DFT results

We ran DFT-r2SCAN on Mg₁₅Al in P6̄m2 and found that its 3p-projected local density of states at the Fermi level per eV per aluminum atom is 0.52.
We ran DFT-r2SCAN on TiTaAuC in R3m and found that its 3d-projected local density of states at the Fermi level per eV per titanium atom is 0.48, its 5d-projected local density of states at the Fermi level per eV per tantalum atom is 0.23, its 5d-projected local density of states at the Fermi level per eV per gold atom is 0.072 and its 2p-projected local density of states at the Fermi level per eV per carbon atom is 0.033.
When La8NiSn2 in C2/m is calculated with DFT-r2SCAN, the 5d-projected local density of states at the Fermi level per eV per lanthanum atom is 0.86, the 4f-projected local density of states at the Fermi level per eV per lanthanum atom is 0.096, the 3d-projected local density of states at the Fermi level per eV per nickel atom is 0.31, the 5s-projected local density of states at the Fermi level per eV per tin atom is 0.021 and the 5p-projected local density of states at the Fermi level per eV per tin atom is 0.17.
When Pt3Zn in I4/mmm is calculated with DFT-r2SCAN, the 5d-projected local density of states at the Fermi level per eV per platinum atom is 0.82 and the 3d-projected local density of states at the Fermi level per eV per zinc atom is 0.009.